Computed values

When AsInS in P21/m (ε_[100] = +0.8%, uniaxial) is calculated with r2SCAN meta-GGA, the d_max from S to its first coordination shell is 2.968 angstrom.